First-principles data

Ca2(BO3)Cl (space group P21/c), electrons by r²SCAN + spin-orbit coupling -> highest power factor over relaxation time (with a coefficient of at least 100 microvolt per K, 300 K) 2.9 ×10¹⁰ W/(m K² s), highest power factor over relaxation time (with a coefficient of at least 100 microvolt per K, 600 K) 7.8 ×10¹⁰ W/(m K² s)
BaTiF$_{6}$ (space group R-3m, rhombohedral), mobile electrons by HSE06 + spin-orbit coupling (remark: The electrons are so heavy that they may hop rather than move in bands, which the calculation assumes) -> highest power factor over relaxation time (300 K) 8.5 ×10¹⁰ W/(m K² s), highest power factor over relaxation time (600 K) 5.7 ×10¹⁰ W/(m K² s), highest power factor over relaxation time (900 K) 3.9 ×10¹⁰ W/(m K² s)
Cu$_{3}$VTe$_{3}$Se (space group R3m, rhombohedral), positive charge carriers (holes) by HSE06 + spin-orbit coupling -> highest power factor over relaxation time (with a coefficient of at least 100 microvolt per K, 300 K) 2.5 ×10¹⁰ W/(m K² s), highest power factor over relaxation time (with a coefficient of at least 100 microvolt per K, 600 K) 15 ×10¹⁰ W/(m K² s)
LaCuSi (space group P6$_{3}$/mmc, hexagonal), mobile electrons by r²SCAN + spin-orbit coupling (remark: The undoped crystal's own electrons and holes change the coefficient by 10 μV/K or more up to 10²¹ per cm³ at 300 K, up to 10²¹ at 600 K and up to 10²¹ at 900 K, and the second set's often at heavier doping and lower temperature too. Those values hang on the overlap, and on giving electrons and holes the same relaxation time. r2SCAN can close a real gap. HSE06 gives these bands no gap) -> highest power factor over relaxation time (300 K) 1.8 ×10¹⁰ W/(m K² s)
CdGa$_{4}$Sb$_{4}$Se (space group R3m, rhombohedral), positive charge carriers (holes) by r²SCAN + spin-orbit coupling (remark: The undoped crystal's own electrons and holes change the coefficient by 10 μV/K or more up to 10¹⁸ per cm³ at 600 K and up to 10¹⁹ at 900 K, and the second set's often at heavier doping and lower temperature too. Those values, of which some even have their sign reversed, hang on the gap, and on giving electrons and holes the same relaxation time. r2SCAN usually makes a gap too narrow. HSE06 gives these bands a gap of 0.60 eV) -> highest power factor over relaxation time (with a coefficient of at least 100 microvolt per K, 300 K) 2.1 ×10¹⁰ W/(m K² s), highest power factor over relaxation time (with a coefficient of at least 100 microvolt per K, 600 K) 4.7 ×10¹⁰ W/(m K² s), highest power factor over relaxation time (with a coefficient of at least 100 microvolt per K, 900 K) 16 ×10¹⁰ W/(m K² s)
Ag$_{2}$GaAlTe$_{4}$ (space group I-4, tetragonal), positive charge carriers (holes) by r²SCAN + spin-orbit coupling -> highest power factor over relaxation time (300 K) 5.8 ×10¹⁰ W/(m K² s), highest power factor over relaxation time (600 K) 19 ×10¹⁰ W/(m K² s), highest power factor over relaxation time (900 K) 34 ×10¹⁰ W/(m K² s)
HfSnSi$_{2}$O$_{7}$ (space group C2, monoclinic), mobile electrons by r²SCAN + spin-orbit coupling -> highest power factor over relaxation time (300 K) 5.9 ×10¹⁰ W/(m K² s), highest power factor over relaxation time (600 K) 16 ×10¹⁰ W/(m K² s), highest power factor over relaxation time (900 K) 25 ×10¹⁰ W/(m K² s)
Ca$_{2}$BiF (space group P2$_{1}$/c, monoclinic), mobile electrons by r²SCAN + spin-orbit coupling (remark: The undoped crystal's own electrons and holes change the coefficient by 10 μV/K or more up to 10¹⁸ per cm³ at 900 K, and the second set's often at heavier doping and lower temperature too. Those values hang on the gap, and on giving electrons and holes the same relaxation time. r2SCAN usually makes a gap too narrow) -> highest power factor over relaxation time (300 K) 8.7 ×10¹⁰ W/(m K² s), highest power factor over relaxation time (600 K) 27 ×10¹⁰ W/(m K² s), highest power factor over relaxation time (900 K) 44 ×10¹⁰ W/(m K² s)